Computed values

NaVWO6 in Cm by r²SCAN => theoretical density 5.08 g/cm3, energy relative to competing phases 14 meV per atom, cohesive energy E_c 5.82 eV/atom
Th2IrC2 in I4/mmm by r²SCAN, for the best-conducting or the mean polarisation => ħω_p of the lowest plasmon (most conductive polarisation or polarisation average) 5.87 eV
carbon in Al15Ga21N36 by HSE06 with charge correction, and PBE+U band edges corrected to HSE06 => defect level above the VBM 1.289 eV, luminescence energy E_lum 2.36 eV
CsRbBr2 in R-3m by G0W0@r²SCAN (with r²SCAN's spin-orbit coupling added) => calculated lowest direct G₀W₀ quasiparticle gap including SOC 7.14 eV, calculated G₀W₀+SOC gap difference E_g(direct) − E_g(fundamental) 0.00 eV
pyrite-type MgTe2 in Pa-3 by PBEsol => G_VRH 23.43 GPa, Hill Young's modulus E_H 59.36 GPa, elastic stiffness c11 74.22 GPa, elastic stiffness c12 26.61 GPa, elastic stiffness c44 23.18 GPa
Ce2FeZn6 in Fm-3m by r²SCAN => magnetic moment 0.00 μB per atom
Hf2GeTe2 in R-3m by r²SCAN+rVV10 => exfoliation energy 24.1 meV/Å²
cubic CaF2 by PBE => formation energy -3.97 eV/atom [observed: formation enthalpy = -1219.6 kJ/mol (fluorite, 298 K)]